First-principles data

DFT-HSE06 run on Nb3B2 (space group P4/mbm), Sn substituting for Nb (6-fold site), 1 in 18 finished: substitution energy = 4.33 eV
DFT-r2SCAN run on yttrium triformate (space group R3m) finished: electron mass (in the ab plane) = 1.2 m_e, electron mass (along c) = 1.6 m_e
rev-vdW-DF2 run on Hf2SnSe6 (space group C2/m), lattice fixed to that of Hf2TiSe6 (remark: doubtful: the gap is so narrow that the bands may be crossed or inverted) finished: theoretical smallest direct gap = 0.309 eV
r2SCAN+U run on Mg6CoMnO8 (space group P4/mmm), at 300 K finished: frequency below which heat is carried (50%) = 96 cm-1, frequency below which heat is carried (90%) = 305 cm-1
r2SCAN+rVV10 run on NiTiTe2 (space group Pmna) finished: field gradient Vzz (Ni) = -1.45 ×10²¹ V/m², field gradient's asymmetry (Ni) = 0.82, quadrupole coupling size (Ni) = 5.69 MHz, highest NQR line (Ni) = 3.15 MHz, field gradient Vzz (Ti) = 4.00 ×10²¹ V/m², field gradient's asymmetry (Ti) = 0.23
r2SCAN+U run on Ca2UMoO6 (space group R3) finished: electrons per atom (filled shells, U 6d) = 1.7, band centre from the valence band top (filled shells, U 6d) = -4.50 eV, electrons per atom (filled shells, U 5f) = 2.6, band centre from the valence band top (filled shells, U 5f) = -1.89 eV, electrons per atom (filled shells, Mo 4d) = 4.1, band centre from the valence band top (filled shells, Mo 4d) = -2.76 eV
DFT-r2SCAN run on Mg8Ag2Al (space group Imm2) finished: density = 3.21 g/cm³
DFT-r2SCAN run on CaIr2Si2 (space group P4/nmm) finished: states at the Fermi level per eV per atom of its element (Ca 3d) = 0.33, states at the Fermi level per eV per atom of its element (Ir 5d) = 0.37, states at the Fermi level per eV per atom of its element (Si 3p) = 0.34
r2SCAN shifted to the HSE06 gap + spin-orbit coupling run on LuBiV2O8 (space group I-4m2) finished: refractive index at 589 nm (across c) = 2.23, refractive index at 589 nm (along c) = 2.45
r2SCAN+U run on NiTaO4 (space group I4_1md) (remark: without LO-TO splitting) finished: highest zone-center phonon frequency = 849 cm⁻¹
r2SCAN+rVV10 run on Rb2MgTe2 (space group Ibam) finished: mean electron effective mass = 0.26 electron masses
r2SCAN+rVV10 run on cubic ScF3(110) on a tetragonal Bi2O2Se(103) substrate, coincidence cell 2 finished: work of separation = 0.804 J/m², shortest distance across = 2.03 Å, interface dipole = 2.93 eV